Simulation summary

| crystal | symmetry | functional | density of states at the Fermi level [per eV per atom] |
|---|---|---|---|
| Sc6BiSb2Te3 | C2/m | r2SCAN+rVV10 | 0.52 |
| K2Be2F7 | No. 12 | DFT (r2SCAN) | 0.13 |
| RuIrGaGe | No. 216 | DFT (r2SCAN) | 0.12 |
| TlSn2Cl6 | No. 12 | r2SCAN+rVV10 | 0.14 |
| ScPt7Si2 | No. 139 | DFT (r2SCAN) | 0.26 |
| Zr6RhIn | No. 148 | DFT (r2SCAN) | 1.06 |
| Sr2MgPd4Ga3 | No. 115 | DFT (r2SCAN) | 0.49 |
| MnNi4Pt5 | No. 47 | DFT (r2SCAN) | 0.91 |